DFT results

r2SCAN+rVV10 predicts that orthorhombic Ti-Ta-Mo compound TiTa6Mo5 (Cmmm, #65) has a volume of the conventional unit cell of 398.4 Å³ and a number of formula units Z of 2.

DFT-PBEsol predicts that TiSiN2O (Cc) has a conventional cell volume of 281.8 Å³ and a number of formula units Z of 4.

r2SCAN+rVV10 predicts that monoclinic BaSnS2 (barium tin sulfide) (P2_1/c, #14) has a cell volume V (Z = 4) of 467.5 Å³.

DFT-HSE06 predicts that tetragonal AgCuHgGeTe4 (I-4, #82) has a cell volume (16 atoms) of 488.0 Å³.

DFT-PBEsol predicts that Nb2ZrMoO8 (Pmm2) has a unit-cell volume (Z = 1) of 123.0 Å³.

r2SCAN+rVV10 gives rhombohedral Mn2Sc2Se5 (manganese scandium selenide) (R3m, #160) a cell volume (hexagonal axes) of 5003 Å³, a number of atoms in the cell of 216 and a volume per atom of 23.16 Å³.

PET-OMAD-S (machine-learned potential) predicts that tetragonal Hf-Ti-Ni-Sn compound HfTiNi2Sn2 (P-4m2, #115) has a unit cell volume of 105.9 Å³, a number of atoms in the cell of 6 and a volume per atom of 17.65 Å³.

DFT-r2SCAN gives tetragonal In5PAs4 (I-4m2, #119) a cell volume V of 558.6 Å³ and a number of formula units Z of 2.

DFT-r2SCAN predicts that Sm2Dy3Ga4 (P21/c) has a cell volume V (Z = 2) of 454.3 Å³.

PBE+U predicts that orthorhombic RbMgFeF6 (rubidium magnesium iron fluoride) (Imma, #74) has a cell volume V of 567.7 Å³ and a number of formula units Z of 4.

r2SCAN+SOC gives orthorhombic Nb-Ta-Mo compound NbTa2Mo3 (Amm2, #38) a volume of the unit cell of 200.1 Å³ and a number of formula units Z of 2.

PET-MAD-S 1.6 (machine-learned potential) gives monoclinic Na4Cd4P2BiSb (Pm, #6) a volume of the unit cell (Z = 1) of 300.4 Å³.